Calculated properties

rev-vdW-DF2 run on F3HgNa (space group R3c, #161) finished: unit-cell volume (hexagonal axes) = 454.2 Å³, number of atoms in the cell = 30
DFT (r2SCAN) run on MoNbPt4 (space group Pmmm, #47) finished: unit-cell volume (Z = 1) = 92.76 Å³